Calculated properties

Si2BAs (space group I-42d), neutral B vacancy, B-rich / r²SCAN / unrelaxed formation energy 3.87 eV / change of net moment 0.8 μB
LaY7O12 (lanthanum yttrium oxide) (space group No. 15), neutral Y vacancy, site 4e at 0 0.22 0.25, Y-rich / r²SCAN / unrelaxed formation energy 15.69 eV / change of net moment 1 μB